DFT results

| Compound | Space group | System | Functional | Remark | Result |
|---|---|---|---|---|---|
| Ba₂B₂O₅ | Immm, orthorhombic | - | r2SCAN + SOC | - | spin splitting of the valence band 0.00 meV; k-linear spin-splitting coefficient of the valence band 0.00 eV Å; spin splitting of the conduction band 0.00 meV; conduction-band spin-splitting constant α 0.00 eV Å |
| Ba₃GeSe₄ | Pmn2₁, orthorhombic | - | r2SCAN | - | E_g (r2SCAN, no SOC) 2.31 eV |
| Zn₂SnS₄ | P4̄2m, tetragonal | - | r2SCAN | - | incompressibility 50 GPa |
| Ti₃GeO₇ | P2₁/m, monoclinic | - | r2SCAN+U shifted to the HSE06 gap | - | long-wavelength refractive index 2.33; ε_inf 5.41; refractive index n (λ = 589 nm) 2.43; optical anisotropy Δn in the long-wavelength limit 0.050; optical anisotropy Δn (589 nm) 0.066; ν_d 16 |
| GdO(IO₃) | Pca2₁, orthorhombic | - | r2SCAN+rVV10 | - | Gd 5d electron count per atom (filled states) 1.2; occupied Gd 5d band center relative to the valence band maximum -2.30 eV; Gd 4f electron count per atom (filled states) 7.1; occupied Gd 4f band center relative to the valence band maximum -2.08 eV; I 5p electron count per atom (filled states) 2.2; occupied I 5p band center relative to the valence band maximum -5.75 eV |
| Ni₃IrZn₄ | Pmmm, orthorhombic | - | r2SCAN | - | bare conduction-electron plasma energy E_p 4.83 eV; smallest principal value of unscreened ħω_p 4.50 eV; position of the lowest plasmon resonance 13.51 eV; −ε_1/ε_2 at 633 nm 0.34; total solar absorptance of an opaque surface 39 %; luminous transmittance of a 10 nm thick film 27 % |
| ordered MgSe₀.₅Te₀.₅ | P3m1, trigonal | - | B1WC | - | computed minimum vertical band gap 2.620 eV |
| Mg3ZnO4 | P-43m | - | vdW-DF3-opt1 | - | mean atomic volume 11.9 Å^3/atom |
| CuAgSn₄ | C2/c, monoclinic | - | r2SCAN | - | electric field gradient (EFG) V_zz at copper nuclei -2.63 ×10²¹ V/m²; EFG asymmetry (Cu) 0.07; magnitude of the Cu quadrupole coupling constant 14.0 MHz; highest-frequency Cu NQR line 7.00 MHz; electric field gradient (EFG) V_zz at silver nuclei 2.91 ×10²¹ V/m²; EFG asymmetry (Ag) 0.88 |
| R-3c InF3(10-14) on Ia-3 Dy2O3(110) | - | - | r2SCAN+rVV10 | - | ideal work of separation (W_sep) 2.63 J/m^2; shortest film–substrate distance 2.09 Å; interfacial dipole energy 2.86 eV |
| Bi₂FeTiO₆ | P1, triclinic | at 300 K | r2SCAN+U | - | cubic force at classical thermal amplitudes (% of harmonic) 16; percent of heat-carrying phonon scattering due to four-phonon processes 16; percentage contribution of tunneling to thermal conductivity 28 |
| SrNb(BO₃)₂ | P1̄, triclinic | - | r2SCAN shifted to the HSE06 gap | - | computed blueshift of the absorption onset from the bandgap 0.16 eV; direct-transition absorption onset at α = 10 × 10⁴ cm⁻¹ 5.76 eV; α_dir(589 nm) 1.8 per μm; ideal solar cell efficiency for a 0.5 μm thick absorber with direct absorption only 10.3 % |
| ScHfN | R3m, rhombohedral | - | r2SCAN | - | modulus of elasticity in shear 84 GPa; E-modulus 211 GPa |
| Y₆SnS₄ | Cmcm, orthorhombic | - | r2SCAN | - | DOS at the Fermi level 0.41 per eV per atom |
| C₁₃H₁₂O₆ | P2₁, monoclinic | - | r2SCAN+rVV10 | - | H–O nearest-neighbor distance 0.98 Å; C–H nearest-neighbor distance 1.08 Å; C–O nearest-neighbor distance 1.21 Å; shortest C–C distance 1.39 Å |
| MgCd₂Te₃ | Cc, monoclinic | - | r2SCAN+rVV10 and r2SCAN | - | Fröhlich coupling constant α for electrons 0.424; E_b (electron polaron) 9.8 meV; effective mass of the electron polaron 0.15 mₑ; Fröhlich α (holes) 0.938; hole-polaron binding energy E_b 22 meV; hole polaron effective mass 0.78 mₑ |
| LaPdCuGa | R3m, rhombohedral | - | r2SCAN | - | energy width ΔE of the hyperbolic window 0.00 eV; absorptive part ε_2 of the interband dielectric function averaged from 800 to 2500 nm 33 |
| Ba₂SrAs₂ | P3̄m1, trigonal | +1.5% biaxial strain in the (0001) plane, other dimensions held | HSE06 | - | computed band gap 0.94 eV |
| Cs₂PbF₅ | Immm, orthorhombic | - | r2SCAN | - | average Bader charge of Cs 0.92 e; average Bader charge of Pb 1.99 e; average Bader charge of F -0.77 e |
| P₉Se₄S₂ | P1̄, triclinic | - | AM05 | - | density of states within about 0.4 eV of the Fermi energy 0.236 states/eV per atom |
| MoF5 | Pbcm | - | r2SCAN+U+rVV10 | - | electric field gradient (EFG) V_zz at molybdenum nuclei 5.16 ×10²¹ V/m²; EFG asymmetry (Mo) 0.48; magnitude of the Mo quadrupole coupling constant 2.75 MHz; highest-frequency Mo NQR line 0.791 MHz |
| Pd₈Al | I4/mmm, tetragonal | - | PET-OMat-S (machine-learned potential) | - | G_H 37.05 GPa; E_VRH 103.4 GPa; Poisson's ratio (Hill) 0.395; longitudinal sound velocity v_l (polycrystalline) 4.466 km/s; transverse elastic wave velocity in the polycrystal 1.858 km/s; elastic Debye temperature θ_D 253.2 K |
| Ca₂AgPuO₆ | C2/m, monoclinic | - | r2SCAN | - | Pu–O nearest-neighbor distance 1.95 Å; Ag–O nearest-neighbor distance 2.27 Å; Ca–O nearest-neighbor distance 2.29 Å |
| Ag₂Zn₅Al | Pbam, orthorhombic | - | r2SCAN | - | 4d-projected local density of states at the Fermi level per eV per silver atom 0.066; 3d-projected local density of states at the Fermi level per eV per zinc atom 0.008; 3p-projected local density of states at the Fermi level per eV per aluminum atom 0.33 |
| LiNbO3-type ZnSnO₃ | R3c, rhombohedral | - | r2SCAN | - | elastic compliance sum S11 + S12 at 0 K 2.74 1/TPa; elastic compliance constant s13 at T = 0 K -1.27 1/TPa; elastic compliance constant s33 at T = 0 K 4.92 1/TPa |
| TlSbF4 | C2 | -2% biaxial strain in the (001) plane | HSE06 | - | lowest Γ-point phonon frequency excluding acoustic modes (imaginary reported as negative) 39.49 cm^-1 |
| amorphous Ge84Al16 oxide | - | - | r2SCAN+rVV10 | a learned potential made the glass | dens. 3.64 g/cm3 |
| ordered Zr₀.₂₅Ti₀.₇₅V₂ | P3m1, trigonal | - | r2SCAN | - | unit-cell edge length a 5.106 Å; c 8.044 Å |
| TiSn₃C₄ | P3m1, trigonal | - | r2SCAN | - | lowest Γ-point phonon frequency excluding acoustic modes (imaginary reported as negative) 74.68 cm^-1; in-plane (⊥ c) lattice thermal conductivity at room temperature 101.7 W/m-K |
| LaYAl2 | Fm-3m | - | r2SCAN | - | modulus of elasticity in shear 36.1 GPa; E-modulus 89.7 GPa; Poisson ratio 0.24; mass per unit volume 4.59 g/cm3; bulk modulus 57.5 GPa; elastic anisotropy index Aᵁ 2.7 |
| KNb₃O₈ | Cmcm, orthorhombic | Mo_{Nb}, site 8f at 0 0.37 0.06 | r2SCAN with HSE06 band edges | - | zero-phonon energy for hole capture at a centre of charge 0 3.13 eV; relaxation energy for hole capture in charge state 0 0.78 eV; ⟨ħω⟩ (h⁺ capture, initial q = 0) 86 meV; lower limit on the Huang–Rhys factor for hole capture by a center of charge 0 9.1; classical hole capture barrier from the configuration coordinate diagram (initial charge 0) 1.76 eV; emission peak energy for radiative hole capture in charge state 0 2.35 eV |
| MgVPd₄ | P4/mmm, tetragonal | - | r2SCAN | - | V–Pd nearest-neighbor distance 2.68 Å; Mg–Pd nearest-neighbor distance 2.71 Å |